At the DFT (r2SCAN) level, Au2PdSn (P4/mmm, #123) shows an absorption of a small sphere in water (400 to 700 nm) of 19 μm²/μm³ and an absorption of a small sphere in water (700 to 1350 nm) of 5.4 μm²/μm³.
According to hybrid DFT (HSE06), C18H18Br2N2O2 (P-1, #2) has a calculated band gap of 4.42 eV.
According to r2SCAN+rVV10, a CdCl2(0001)/Ge2Sb2Te5(0001) junction, coincidence cell 2 has a work of separation of 0.193 J/m², a shortest distance across of 3.61 Å and an interface dipole of -0.0139 eV.
According to AMSET without the carriers' screening of phonons (r2SCAN's bands fitted to HSE06's, with spin-orbit coupling), Mg4CdSe5 (P3m1, #156) has a share of polar phonons in the pure crystal's scattering of electrons at 600 K of 93 %, a ratio of the best axis's peak power factor with electrons at 600 K by AMSET to the worst axis's at that doping of 111.0, a peak power factor with electrons at 600 K by AMSET along the best axis of 2.7 μW/(cm K²), a conductivity with 10¹⁹ electrons per cm³ at 600 K by AMSET of 46 S/cm and a mobility with 10¹⁹ electrons per cm³ at 600 K by AMSET of 29 cm²/(V s).
At the DFT (r2SCAN) level, CsLiCdP2O7 (110) (Pmc21, #26) (outermost layer 2 Cs, subsurface O, from the bulk band edges) shows a surface electron affinity of 1.71 eV.
At the vdW-DF-cx level, V3W2 (Fmmm, #69) shows a density of states within about 0.4 eV of the Fermi level of 1.054 states/eV per atom.
At the r2SCAN+rVV10 with HSE06 band edges level, O vacancy in Sb2OTe2 (C2/m) (in the growth that favours it most) (remark: further charges may be stable) shows a formation energy with Fermi level in mid gap of 0.69 eV.
According to DFT (r2SCAN), ScNi6Ge4 (0001) (R-3m, #166) (remark: on (0001), C next to Ni, O to Ge, Ni and Sc) has an energy of CO2's fragments side by side in r2SCAN of -0.57 eV.
According to DFT (r2SCAN), YGaF6 (Fm-3m, #225) has an elastic constant (C11) of 245 GPa, an elastic constant (C12) of 24.0 GPa and an elastic constant (C44) of 17.4 GPa.
At the DFT (PBEsol) level, HfMn3P2 (I4mm) shows a magnetic moment of 1.01 μB/atom.
At the r2SCAN with HSE06 band edges level, a Li_{Cd} center in CdPdF6 (R-3, #148) (remark: further charges may be stable) shows a unpaired electrons (charge 0) of 1 and a unpaired electrons (charge -1) of 0.00.
According to HSE03, V4InAlC2 (P-6m2, #187) has a density of states within about 0.2 eV of the Fermi level of 0.484 states/eV per atom.
According to r2SCAN+rVV10, a MoSi2(101)/Ba2ZnO3(001) junction has a shortest distance across of 1.68 Å and an interface dipole of 2.80 eV.
At the r2SCAN+rVV10 level, beta-HgS (100) shows a surface energy of 0.31 J/m2.
According to r2SCAN+U+rVV10, CsCd2MnI8 (P-1) has a formation energy of -0.78 eV/atom.
At the r2SCAN with HSE06 band edges level, a Va_{Cl} center in Tm4O4(BO3)Cl (P21/c, #14) (in the growth that favours it most) (remark: further charges may be stable) shows a formation energy with Fermi level at valence band top (charge +1) of -2.91 eV, a formation energy with Fermi level at valence band top (charge 0) of 1.86 eV and a formation energy with Fermi level at valence band top (charge -1) of 7.37 eV.